crystal  symmetry  method  result
Br4Cs2InNa  P2/m, no. 10  r²SCAN+rVV10  In quadrupolar coupling magnitude 32.0 MHz; highest zero-field quadrupole resonance frequency of the In nuclei 5.11 MHz
SrCaGaAl  Amm2  DFT (r2SCAN)  Ca quadrupolar coupling magnitude 0.291 MHz; highest zero-field quadrupole resonance frequency of the Ca nuclei 0.060 MHz; electric field gradient Vzz at Ga -5.15 ×10²¹ V/m²; ηQ(Ga) 0.19; Ga quadrupolar coupling magnitude 21.3 MHz; highest zero-field quadrupole resonance frequency of the Ga nuclei 10.7 MHz